{"formula": "KH", "sg": "Fm-3m", "xc": "DFT (PBE)", "volume of the conventional unit cell [Å³]": 185.4, "number of formula units Z": 4}
{"formula": "beta-zirconium nitride chloride", "xc": "HSE06+D3", "unit cell volume (hexagonal axes) [Å³]": 299.5, "number of atoms in the cell": 18}
{"formula": "Ge1 Hf3 O1", "sg": "Cmcm, No. 63", "xc": "PET-OMAD-S (machine-learned potential)", "unit-cell volume [Å³]": 315.0, "number of atoms in the cell": 20}
{"formula": "Rb2PdAgF6", "sg": "I4/mmm", "xc": "DFT (PBEsol)", "unit cell volume (Z = 2) [Å³]": 323.9}
{"formula": "CsCl-type MgPd", "sg": "Pm-3m", "xc": "DFT (r2SCAN)", "cell volume [Å³]": 31.47, "number of atoms in the cell": 2}
{"formula": "tantalum(IV) sulfide", "sg": "R-3m, No. 166", "xc": "DFT (LDA)", "unit cell volume (hexagonal axes, 9 atoms) [Å³]": 166.8}
{"formula": "In6 Nb1 Sb1 Te4", "sg": "C2/m, No. 12", "xc": "hybrid DFT (HSE06)", "unit-cell volume [Å³]": 688.2, "number of formula units Z": 2}
{"formula": "Pd-Co-Sn compound PdCo2Sn4", "sg": "R-3m, No. 166", "xc": "DFT (r2SCAN)", "volume of the conventional unit cell (hexagonal axes, Z = 3) [Å³]": 395.4, "volume per atom [Å³]": 18.83}
{"formula": "B3 aluminum arsenide", "xc": "WC", "cell volume V (8 atoms) [Å³]": 183.5, "volume per atom [Å³]": 22.94}
{"formula": "MgAgAs (magnesium silver arsenide)", "sg": "P4/nmm, No. 129", "xc": "DFT (PBEsol)", "unit-cell volume (6 atoms) [Å³]": 111.8}
{"formula": "Mg-Ta-Fe compound MgTa3Fe8", "sg": "R3m, No. 160", "xc": "EAM (force field)", "unit cell volume (hexagonal axes) [Å³]": 483.8, "number of atoms in the cell": 36}
{"formula": "CaNiZnSi2 (calcium nickel zinc silicide)", "sg": "I-4m2, No. 119", "xc": "hybrid DFT (HSE06)", "cell volume V [Å³]": 162.9, "number of formula units Z": 2}